First-principles data

COSc2 (space group R-3m) by r2SCAN => volume of the unit cell (hexagonal axes, Z = 3) 143.6 Å³, volume per atom 11.97 Å³
ordered Hg0.4Mg0.6S (space group R3m) by PBEsol => cell volume V (hexagonal axes) 709.4 Å³, number of atoms in the cell 30
BaCuIn5 (space group P4/mmm) by r2SCAN => cell volume V 185.1 Å³, number of formula units Z 1
aluminum orthovanadate (space group P2/c) by HSE06 => volume of the unit cell 108.2 Å³, number of atoms in the cell 12
As3S12SbZr2 (space group Pm) by r2SCAN => volume of the unit cell (18 atoms) 525.6 Å³, volume per atom 29.20 Å³
O6Si2Zr (space group C2/c) by HSE06 => cell volume V (Z = 4) 463.7 Å³, volume per atom 12.88 Å³
RbMnF4·H2O (space group C2/c) by r2SCAN+U => cell volume V 913.7 Å³, number of formula units Z 8, volume per atom 12.69 Å³
GdZrO4 (space group P-1) by r2SCAN => unit cell volume 452.9 Å³, number of atoms in the cell 36
kotulskite (palladium monotelluride) (space group P6_3/mmc) by r2SCAN => conventional cell volume 86.90 Å³, number of atoms in the cell 4, volume per atom 21.72 Å³
TiRuAl (space group P-62m) by optB86b-vdW => unit cell volume 135.0 Å³, number of atoms in the cell 9, volume per atom 15.00 Å³
Nb2CrSi6 (space group C222) by revPBE => unit cell volume (Z = 2) 252.7 Å³
Cl3CrK (space group Cc) by r2SCAN+U => unit-cell volume 1019 Å³, number of atoms in the cell 40, volume per atom 25.48 Å³